First-principles data

crystal; symmetry; theory; D(EF) [per eV per atom]
Pd2PtAg5; Pbam; r²SCAN; 0.33